DFT results

CaPb2S3 (P-3m1) was studied in DFT-r2SCAN, where its volume of the unit cell (Z = 1) equals 153.6 Å³.